Calculated properties

Pnma PbBi2S4(001) on F-43m CdTe(110) by r²SCAN+rVV10 -> ideal work of separation (W_sep) 0.240 J/m^2, smallest cross-interface atomic separation 2.75 Å, interface dipole barrier 0.111 eV
triclinic C12H12ClCuN4O4S4 in P-1 by DFT-HSE06 -> computed E_gap 3.20 eV
tetragonal Ti2Pt2InSb in I-42d by r²SCAN with spin–orbit coupling (remark: The undoped crystal's own electrons and holes change the coefficient by 10 μV/K or more up to 10¹⁸ per cm³ at 600 K and up to 10¹⁹ at 900 K, and the second set's often at heavier doping and lower temperature too. Those values hang on the gap, and on giving electrons and holes the same relaxation time) -> undoped thermopower S at 600 K with relaxation time inversely proportional to the DOS 49 μV K⁻¹, undoped thermopower S at 900 K with relaxation time inversely proportional to the DOS 145 μV K⁻¹
cubic Sr3InO in Pm-3m, -2% (001) biaxial strain by DFT-r2SCAN -> lowest optical phonon frequency at Γ (imaginary shown as negative) 83.83 1/cm